DFT results

| Crystal | Symmetry | Method | Vibrational Helmholtz free energy at 50 K [meV/atom] | Vibrational Helmholtz free energy at 100 K [meV/atom] | Vibrational Helmholtz free energy at 200 K [meV/atom] | Vibrational Helmholtz free energy at 298 K [meV/atom] | Vibrational Helmholtz free energy at 600 K [meV/atom] | Vibrational Helmholtz free energy at 1000 K [meV/atom] |
|---|---|---|---|---|---|---|---|---|
| Ag7F12Sc | R-3 | DFT (r2SCAN) | 31 | 26 | 3 | -29 | -172 | -421 |